orthorhombic Ta3GeC (Cmcm, No. 63); r²SCAN; field gradient Vzz (Ge) 1.85 ×10²¹ V/m²; field gradient's asymmetry (Ge) 0.27; quadrupole coupling size (Ge) 8.76 MHz; highest NQR line (Ge) 1.45 MHz; field gradient Vzz (C) -1.09 ×10²¹ V/m²; field gradient's asymmetry (C) 0.58
tetragonal RuZn (P4/nmm, No. 129), 99Ru Mössbauer spectroscopy; r²SCAN; isomer shift against Ru metal (Ru) -0.17 mm/s; quadrupole coupling (Ru) -0.10 mm/s; field gradient Vzz (Ru) -1.32 ×10²¹ V/m²; field gradient's asymmetry (Ru) 0.00
scheelite-type lutetium orthovanadate, +1.5% shear strain between [100] and [001]; r²SCAN; mean distance to the nearest neighbour 1.818 Å; shortest distance from V to its first shell of neighbours 1.722 Å; longest distance from V to its first shell of neighbours 1.726 Å
monoclinic KLaRhO3 (C2/m, No. 12); r²SCAN; volume 16.0 Å³ per atom
P4/mbm Hf3Si2(100) deposited on I4/mmm Ba4As2O(001); r²SCAN+rVV10 with HSE06 band edges (remark: this method failed a lab check: a barrier's change between two metals on one substrate); electron barrier -0.09 eV; hole barrier 1.22 eV
monoclinic C12H24AgI3S6 (C2/m, No. 12); r²SCAN+rVV10; elastic constant (C46) -1.1 GPa
orthorhombic VMo2B2 (Cmmm, No. 65); r²SCAN; mean interband ε2 from 800 to 2500 nm 41
hexagonal niobium disulfide (NbS2) (P-6m2, No. 187), P_S defect (site 3 of 4), 1 in 24; MACE-MPA-0 (machine-learned potential) (remark: doubtful: it includes the strain energy of another functional's geometry); substitution energy 2.27 eV
orthorhombic ZnFeF4 (Cmmm, No. 65), start: r²SCAN+U; spin-polarised G0W0@r²SCAN+U; margin from the conduction edge up to the lowest empty d level by G0W0 from r2SCAN+U 2.23 eV
monoclinic Sc2SnGe (P2_1/m, No. 11); r²SCAN; volume 21.4 Å³ per atom
tetragonal MgHgSi2As4 (I-4, No. 82); r²SCAN; mean Bader charge (Mg) 1.60 e; mean Bader charge (Hg) 0.14 e; mean Bader charge (Si) 1.34 e; mean Bader charge (As) -1.11 e
orthorhombic dicobalt germanide (Co2Ge) (Pnma, No. 62), (100)-oriented surface; r²SCAN; surface energy 1.44 J/m²
orthorhombic Ag2SiTeSe2 (Imm2, No. 44); r²SCAN; energy of mixing from Ag2SiTe3 and Ag2SiSe3 in the Imm2 structure -21.28 meV/atom
antiperovskite Yb3PbO, Sc_Yb defect, 4.17% Sc; r²SCAN (remark: doubtful: the average over energy may be far from the value at the Fermi level itself, and can even change the other way); density of states within about 0.4 eV of the Fermi level 4.726 states/eV per atom
orthorhombic CaAl (Cmcm, No. 63); r²SCAN; field gradient Vzz (Ca) -1.53 ×10²¹ V/m²; field gradient's asymmetry (Ca) 0.31; quadrupole coupling size (Ca) 1.51 MHz; highest NQR line (Ca) 0.319 MHz
tetragonal InAu2Sb (P4/mmm, No. 123); WC; theoretical band gap 0.00 eV
monoclinic Ir4SnSi3 (Pm, No. 6); r²SCAN; plasma frequency 4.37 eV; rms Fermi velocity 4.85 ×10⁵ m/s; resistivity times mean free path 13.8 ×10⁻¹⁶ Ω m²; lowest plasma frequency 2.38 eV; highest plasma frequency 6.29 eV; resistivity times mean free path along best axis 7.51 ×10⁻¹⁶ Ω m²
monoclinic InGa2As3 (Cc, No. 9), free carriers (electrons); HSE06 + spin-orbit coupling; highest power factor over relaxation time (300 K) 0.88 ×10¹⁰ W/(m K² s); highest power factor over relaxation time (600 K) 2.9 ×10¹⁰ W/(m K² s); highest power factor over relaxation time (900 K) 11 ×10¹⁰ W/(m K² s)
orthorhombic TlRhUS3 (Cmcm, No. 63); r²SCAN; resistivity times mean free path along worst axis 249 ×10⁻¹⁶ Ω m²
tetragonal silver indium telluride (AgInTe2) (I-42m, No. 121), +1% biaxial strain in the (110) plane, other dimensions held; GGA-PBEsol; lowest optical phonon at the zone centre (negative if imaginary) 29.30 cm⁻¹
orthorhombic BaMgS2 (Cmcm, No. 63); r²SCAN+rVV10 (remark: elastically unstable); elastic constant (C44) -0.9 GPa; elastic constant (C55) 26.9 GPa; elastic constant (C66) 43.9 GPa
Ca2NbWN5 (Cmc21), at 300 K; r²SCAN; median speed (heat carriers along the best direction) 2.3 km/s; median lifetime (heat carriers along the best direction) 4.7 ps
Zr5In2C3 (R-3m); r²SCAN (remark: metallic, and in good metals electrons carry most of the heat); bulk over shear modulus 1.41; longitudinal sound speed 6.24 km/s; transverse sound speed 3.76 km/s; mean sound speed 4.16 km/s; Debye temperature 479 K; minimum lattice thermal conductivity 1.1 W/(m K)
Nb3N (Pnma); LDA; shear modulus 97 GPa; Young's modulus 255 GPa